Computed values

Calculations on Ta₂VRh [#123] with PBEsol yield a volume of the unit cell of 61.51 Å³, a number of atoms in the cell of 4 and a volume per atom of 15.38 Å³. With PBE+U, we obtain for VReCl6 [Pnnm] a volume of the unit cell of 514.2 Å³, a number of atoms in the cell of 16 and a volume per atom of 32.14 Å³. Calculations on SnMgSSe [#25] with PBE yield a volume of the unit cell of 97.44 Å³ and a number of atoms in the cell of 4. Calculations on C₇H₆ClNO₂ [#2] with HSE06+D3 yield a volume of the unit cell (34 atoms) of 360.7 Å³ and a volume per atom of 10.61 Å³. Calculations on RuBiSb [#14] with r²SCAN yield a volume of the unit cell of 273.2 Å³ and a number of formula units Z of 4. With GFN1-xTB (tight binding), we obtain for Ti₂CN [#166] a volume of the unit cell (hexagonal axes) of 114.3 Å³ and a number of formula units Z of 3. Calculations on FeCoPd₆ [#123] with r²SCAN yield a volume of the unit cell of 114.6 Å³ and a number of formula units Z of 1. With r²SCAN, we obtain for Sc₈Hf₂Zr [#12] a volume of the unit cell (22 atoms) of 531.5 Å³. With r²SCAN, we obtain for Sr₃Ca₂Au₂ [#12] a volume of the unit cell (Z = 2) of 507.1 Å³. With r²SCAN, we obtain for Y₂PbS [#141] a volume of the unit cell of 422.7 Å³ and a number of atoms in the cell of 16. With MACE-MPA-0 (machine-learned potential), we obtain for Cu₂ZnSiTe₄ [#121] a volume of the unit cell (16 atoms) of 441.5 Å³ and a volume per atom of 27.60 Å³. With MS2, we obtain for GeOHCl [#25] a volume of the unit cell of 60.56 Å³ and a number of formula units Z of 1. With r²SCAN+rVV10, we obtain for AgMgF₃ [#167] a volume of the unit cell (hexagonal axes) of 352.2 Å³, a number of atoms in the cell of 30 and a volume per atom of 11.74 Å³. With HSE06, we obtain for Sr₉Cu₂Zn₄O₁₄ [#12] a volume of the unit cell of 896.1 Å³ and a number of formula units Z of 2. With SOGGA, we obtain for EuAgSeF [#129] a volume of the unit cell of 147.5 Å³ and a number of formula units Z of 2. With PBEsol, we obtain for CaIn₂TeS₃ [#5] a volume of the unit cell (14 atoms) of 371.0 Å³ and a volume per atom of 26.50 Å³. With PBE, we obtain for tellurium (Te) [#221] a volume of the unit cell of 32.70 Å³, a number of atoms in the cell of 1 and a volume per atom of 32.70 Å³. Calculations on orthorhombic platinum monosilicide [#62] with PBE yield a volume of the unit cell of 123.1 Å³, a number of formula units Z of 4 and a volume per atom of 15.39 Å³. Calculations on AcFeNiGe₂ [#119] with r²SCAN yield a volume of the unit cell of 189.8 Å³, a number of formula units Z of 2 and a volume per atom of 18.98 Å³. Calculations on KBaB5O9 [P21/c] with vdW-DF3-opt2 yield a volume of the unit cell (Z = 4) of 783.4 Å³. With PET-OMAD-S (machine-learned potential), we obtain for BaInGeH [#156] a volume of the unit cell (Z = 1) of 92.47 Å³ and a volume per atom of 23.12 Å³. Calculations on SnGeBi₂Te₅ [#160] with rev-vdW-DF2 yield a volume of the unit cell (hexagonal axes, Z = 3) of 893.2 Å³. With MS2, we obtain for Mg2Hf2Sc [I4/mmm] a volume of the unit cell of 218.4 Å³ and a number of formula units Z of 2. Calculations on KCu₄Bi₃ [#123] with r²SCAN yield a volume of the unit cell of 183.0 Å³, a number of atoms in the cell of 8 and a volume per atom of 22.88 Å³.